Simulation summary

With HISS, we obtain for the (100) surface plane of avogadrite (potassium tetrafluoroborate) (film thickness 13.0 Å) a calculated energy band gap of 10.2 eV. Calculations on a chemically disordered alloy of CuIn$_{x}$Al$_{1-x}$Te$_{2}$ (x = 0.65) (No. 122) with HSE yield a calculated energy band gap of 1.4 eV. With HSE, we obtain for Rb$_{2}$TiBr$_{2}$Cl$_{4}$ (No. 139) a calculated energy band gap of 3.0 eV. With HSE, we obtain for K$_{2}$Cu$_{5}$(OH)$_{4}$Cl$_{8}$·2H$_{2}$O (No. 7) a calculated energy band gap of 3.0 eV. Calculations on K2CdBiH (P21/m) with r²SCAN+rVV10 yield a calculated energy band gap of 0.9 eV. Calculations on CsOsBr6 (R-3m) with HSE yield a calculated energy band gap of 1.3 eV. Calculations on Sc$_{5}$PdGe$_{4}$ (No. 123) with WC yield a calculated energy band gap of 0.0 eV. Calculations on InGaAs2 (Pmm2) with OFR2 yield a calculated energy band gap of 0.0 eV. Experimentally, Ga0.5In0.5As (alloy, F-43m) has a band gap of 0.75 eV.